* TaRh (Pmma, no. 51): DFT-PBEsol DOS within ~0.2 eV of EF 0.945 states/eV per atom, mean Fermi speed 4.177 10⁵ m/s
* ordered Zr0.5Hf0.5N (Pmmn, no. 59): HISS+SOC DOS within ~0.2 eV of EF 0.247 states/eV per atom
* IrRu7 (Fm-3m): DFT (r2SCAN) DOS within ~0.2 eV of EF 0.957 states/eV per atom
* Sc3PtCu2 (P4/mmm, no. 123): DFT-PBEsol DOS within ~0.2 eV of EF 0.746 states/eV per atom, Voigt–Reuss–Hill shear modulus 48.62 GPa, Hill Young's modulus EH 127.5 GPa, C11 170.0 GPa, C12 84.77 GPa, C13 86.52 GPa
* KRuO3 (R-3, no. 148): DFT (r2SCAN) DOS within ~0.2 eV of EF 0.479 states/eV per atom
* Fe3Pt4In (Pmmm, no. 47): DFT (LDA) DOS within ~0.2 eV of EF 0.677 states/eV per atom, degree of spin polarisation around EF -40.12 %, max. atomic spin moment ms 2.864 μ_B, uniaxial magnetocrystalline anisotropy constant Ku (positive for easy axis) -5.360 MJ/m³, local orbital moment on the most magnetic species 0.065 μ_B
* LaNi2Ga (R-3m, no. 166): TPSS DOS within ~0.2 eV of EF 0.790 states/eV per atom, mean Fermi speed 3.667 10⁵ m/s
* W3Au (Pm-3n, no. 223): AM05 DOS within ~0.2 eV of EF 0.690 states/eV per atom
* Si3C (C2/m, no. 12): hybrid DFT (HSE06) DOS within ~0.2 eV of EF 0.125 states/eV per atom
* Zr4SnC2Sb (P-6m2, no. 187), under an applied pressure of 9 GPa: AM05 DOS within ~0.2 eV of EF 0.447 states/eV per atom
* Cu2Sb (Fm-3m): hybrid DFT (HSE06) DOS within ~0.2 eV of EF 0.315 states/eV per atom, mean Fermi speed 10.83 10⁵ m/s
* Sc3Au2Cu(110) surface (P4/mmm, no. 123), slab thickness = 9.4 Å: r2SCAN+SOC DOS within ~0.2 eV of EF 0.823 states/eV per atom
* ScRh2Ag (P4/mmm, no. 123): BEEF-vdW DOS within ~0.2 eV of EF 1.294 states/eV per atom, mean Fermi speed 2.783 10⁵ m/s, Voigt–Reuss–Hill shear modulus 54.78 GPa, Hill Young's modulus EH 145.1 GPa, C11 185.9 GPa, C12 100.0 GPa
* CoPd(11-20) surface (P-6m2, no. 187), slab thickness = 6.6 Å: GAM DOS within ~0.2 eV of EF 1.258 states/eV per atom, degree of spin polarisation around EF -79.29 %, max. atomic spin moment ms 2.154 μ_B
* MgTiFe4 (F-43m, no. 216), uniaxially strained by -0.5% along [111]: SCAN+rVV10 (remark: doubtful) DOS within ~0.2 eV of EF 0.729 states/eV per atom, degree of spin polarisation around EF -20.54 %, max. atomic spin moment ms 2.015 μ_B
* gallium antimonide (GaSb) (Fm-3m, no. 225): DFT-PBEsol DOS within ~0.2 eV of EF 0.555 states/eV per atom, mean Fermi speed 11.78 10⁵ m/s, E − EZB 149.4 meV per atom
* SrNiCuSi (P-6m2, no. 187): HISS DOS within ~0.2 eV of EF 0.353 states/eV per atom
* Ti4Co(100) surface (I4/m, no. 87), slab thickness = 14.0 Å: BEEF-vdW DOS within ~0.2 eV of EF 1.351 states/eV per atom
* Mo2Ru (P-3m1, no. 164): DFT-PBEsol DOS within ~0.2 eV of EF 1.220 states/eV per atom
* Sc3S2 (R-3m, no. 166), +4.5% shear, axes [11-20] and [0001]: M11-L (remark: doubtful: the run may have ended in a false, metastable or unconverged electronic or spin state) DOS within ~0.2 eV of EF 0.583 states/eV per atom
* ordered HfIn0.5Al0.5 (I-4m2, no. 119): hybrid DFT (HSE06) DOS within ~0.2 eV of EF 0.288 states/eV per atom, mean Fermi speed 4.411 10⁵ m/s
* B4N2PAs (P3m1, no. 156): revTPSS DOS within ~0.2 eV of EF 0.076 states/eV per atom
* ordered Hf0.5Ti0.5Cu2Al (P-6m2, no. 187): r2SCAN+SOC DOS within ~0.2 eV of EF 0.351 states/eV per atom
* Au8Ag(110) surface (I4/mmm, no. 139), slab thickness = 18.3 Å: DFT (r2SCAN) (remark: doubtful) DOS within ~0.2 eV of EF 0.241 states/eV per atom